Calculated properties

* alpha-cesium molybdate [Pnma, orthorhombic]: r²SCAN+rVV10 unit cell volume 624.7 Å³, number of formula units Z 4, volume per atom 22.31 Å³
* KCuCl2 [I-42d, tetragonal]: HSE12+SOC unit cell volume (Z = 4) 407.4 Å³
* Rb2ScSbTe4 [P2/m, monoclinic]: SevenNet-0 (machine-learned potential) unit cell volume 293.9 Å³, number of atoms in the cell 8
* Cs2SiH6 [Fm-3m, cubic]: AM05 unit cell volume (36 atoms) 608.5 Å³, volume per atom 16.90 Å³